Calculated properties

Ti5Bi in Cmmm was studied in r2SCAN meta-GGA, where its Fermi-level DOS including spin-orbit effects equals 0.84 per eV per atom.

Within r²SCAN+rVV10, R-3m Ti8C5(01-12) on Fm-3m NaBr(100) (remark: this method failed a lab check: work of separation) is found to have a work of separation of 0.508 J/m^2.

P42/mnm TaO2(100) on Pm-3n W(110) was studied in r²SCAN+rVV10, where its work of separation equals 2.85 J/m^2 and its minimum atom–atom distance between film and substrate equals 2.00 Å.

Within r²SCAN with HSE06 band edges, a S atom occupying an O lattice site (SO) in Rh2O3(II)-type Al2O3 (8d site (0.15, 0.39, 0.4)) (remark: further charges may be stable) is found to have a no-phonon line energy for electron trapping by the defect in charge state +1 of 5.44 eV, a reorganisation energy λ for electron capture by a centre of charge +1 of 1.29 eV, an average phonon energy ⟨ħω⟩ for electron trapping at a defect of charge +1 of 78 meV, a lower bound to the Huang-Rhys S factor for electron capture at a centre in charge state +1 of 16.6, a classical barrier for nonradiative electron capture in the +1 charge state of 3.32 eV and a free-to-bound emission peak (radiative electron capture, initial q = +1) of 4.14 eV.

Within r²SCAN+SOC, free carriers (electrons) in trigonal AgCuB2F8 in P-3m1 (remark: The undoped crystal's own electrons and holes change the coefficient by 10 μV/K or more up to 10¹⁸ per cm³ at 900 K, and the second set's often at heavier doping and lower temperature too. Those values hang on the gap, and on giving electrons and holes the same relaxation time. r2SCAN usually makes a gap too narrow. HSE06 gives these bands a gap of 3.28 eV) is found to have a S (300 K, doping 1e+18 cm⁻³) of -445 uV/K, a S (300 K, doping 1e+19 cm⁻³) of -251 uV/K, a S (300 K, doping 1e+20 cm⁻³) of -91 uV/K and a S (300 K, doping 1e+21 cm⁻³) of -21 uV/K.

Within r²SCAN+rVV10, a film of Bi2Te3 (0001) [R-3m] on BeTe (110) [F-43m] is found to have a work of separation of 0.22 J/m^2, a minimum atom–atom distance between film and substrate of 3.78 Å and a dipole potential step across the interface of 0.09 eV.

The random-alloy phase of Ba0.9Sr0.1MoO4 in I4_1/a was studied in HSE06 hybrid DFT, where its band gap from the valence band maximum to the conduction band edge near k = (0.38, 0.36, 1) equals 5.67 eV.

Within r²SCAN+rVV10, a film of CoSi (100) [P2_13] on AgAlSe2 (101) [I-42d] (remark: this method failed a lab check: work of separation) is found to have a work of separation of 1.29 J/m^2.

Within BEEF-vdW, the (100) tetragonal MoFr2OCl5 surface in I4mm (thickness t = 10.9 Å) is found to have a surface IP of 5.71 eV.

the (001) orthorhombic PbGaO4B surface in Pnma (O termination above Pb, B, 2 O, O and 2 Ga, from the bulk band edges) was studied in HSE06 hybrid DFT, where its surface IP equals 8.05 eV.

triclinic Ti4MnNiZnMgO12 in P1 was studied in r²SCAN+U, where its elastic tensor component C11 equals 338 GPa, its elastic tensor component C12 equals 120 GPa, its elastic tensor component C13 equals 148 GPa, its elastic tensor component C22 equals 263 GPa, its elastic tensor component C23 equals 112 GPa and its elastic tensor component C33 equals 337 GPa.

Within r2SCAN meta-GGA, rhombohedral Al3Ga6Zn2 in R-3m is found to have a PDOS(EF) of zinc 3d orbitals per eV per atom of Zn of 0.011, a PDOS(EF) of gallium 4s orbitals per eV per atom of Ga of 0.11, a PDOS(EF) of gallium 4p orbitals per eV per atom of Ga of 0.23 and a PDOS(EF) of aluminum 3p orbitals per eV per atom of Al of 0.21.